| formula | symmetry | functional | result |
|---|---|---|---|
| tetragonal V5B2S | #140 | r2SCAN | plasma energy 4.05 eV; RMS Fermi velocity 3.65 ×10⁵ m/s; λ × ρ0 11.6 ×10⁻¹⁶ Ω m²; smallest principal plasma frequency 3.82 eV; maximum plasma energy ħω_p 4.47 eV; ρ0λ along the best axis 10.0 ×10⁻¹⁶ Ω m² |
| triclinic NaCaB5O6(OH)6·5H2O | #2 | AM05 | unit cell dimension a 6.605 Å; lattice parameter b 8.731 Å; c lattice constant 12.786 Å; unit-cell parameter α 104.50 deg; ∠(a, c) 90.42 deg; interaxial angle gamma 108.67 deg |